Calculations on Ho2AlGe2 (P4/mbm, #127) with a learned potential, quasi-harmonic to first order, at constant pressure, on a structure that the potential relaxed and DFT didn't yield a heat capacity at constant pressure at 300 K by a learned potential of 121.5 J/(mol K).
Calculations on ordered Hf0.5Ti0.5C (R-3m, #166) with PET-OMAD, quasi-harmonic to first order, at constant pressure (on a structure that the potential relaxed and DFT didn't) yield a heat capacity at constant pressure at 300 K by a learned potential of 37.2 J/(mol K).
Calculations on Ba3CaTb8Pd4O20 (I4) with r2SCAN, harmonic, at constant volume yield a harmonic heat capacity at 298 K by r2SCAN of 749 J/(mol K).
Calculations on NaAuSn (Pnma) with PBEsol, quasi-harmonic to first order, at constant pressure, with the electrons' part, if any yield a heat capacity at constant pressure at 300 K by PBEsol of 75.6 J/(mol K).
Calculations on Hf3TiNi4Sn4 (P-43m, #215) with PBEsol yield a mean linear thermal expansion coefficient at 300 K of 8.093 10⁻⁶/K, a mean Grüneisen parameter at 300 K of 1.564, a heat capacity at constant pressure at 300 K of 284.5 J/(mol K) and an entropy at 298.15 K of 384.6 J/(mol K).
With a learned potential, harmonic, on a structure that the potential relaxed and DFT didn't, we obtain for Ca2Pb7F18 (P4_2/mnm, #136) a ratio of the lowest phonon gap's upper edge to its lower (1 if there is no gap) by a learned potential of 1.14, a zero-point energy by a learned potential of 32.9 meV per atom and a vibrational entropy at 298 K by a learned potential of 910 J/(mol K).
Calculations on NbRuNiSi2 (I-4m2) with PBEsol yield a lowest optical phonon at the zone centre (negative if imaginary) of 119.3 cm⁻¹, a mean linear thermal expansion coefficient at 300 K of 7.716 10⁻⁶/K, a mean Grüneisen parameter at 300 K of 1.884, a heat capacity at constant pressure at 300 K of 110.90 J/(mol K) and an entropy at 298.15 K of 131.75 J/(mol K).
With PBEsol, we obtain for RuNi (R-3m, #166) an entropy at 298.15 K of 61.44 J/(mol K).
With a learned potential, harmonic, at constant volume, on a structure that the potential relaxed and DFT didn't, we obtain for Bi2Al2Cr2O9 (Pbam, #55) a harmonic heat capacity at 298 K by a learned potential of 268 J/(mol K).
Calculations on Cs2NbSbO6 (P21/m) with r2SCAN, quasi-harmonic to first order, at constant pressure, with the electrons' part, if any yield a heat capacity at constant pressure at 300 K by r2SCAN of 201 J/(mol K).
With r2SCAN, quasi-harmonic to first order, at constant pressure, we obtain for Al3B4N (Cm, #8) a heat capacity at constant pressure at 300 K by r2SCAN of 126.4 J/(mol K).
Calculations on ordered Sr0.5Ca0.5F2 (P4/mmm, #123) with PBEsol yield a mean linear thermal expansion coefficient at 300 K of 18.96 10⁻⁶/K, a mean Grüneisen parameter at 300 K of 1.794, a heat capacity at constant pressure at 300 K of 69.03 J/(mol K) and an entropy at 298.15 K of 76.29 J/(mol K).